DFT results

With r²SCAN, we obtain for Fe2As (P4/nmm) a real part of the dielectric constant at a wavelength of 633 nm of -1.5 and an imaginary part of the dielectric function at 633 nm of 17.

With r2SCAN+rVV10, we obtain for TlH3S2 (P-1) an elastic stiffness constant C24 of 0.3 GPa, an elastic stiffness constant C25 of 2.2 GPa, an elastic stiffness constant C26 of -0.8 GPa, an elastic stiffness constant C34 of -0.3 GPa, an elastic stiffness constant C35 of 0.8 GPa and an elastic stiffness constant C36 of 0.2 GPa.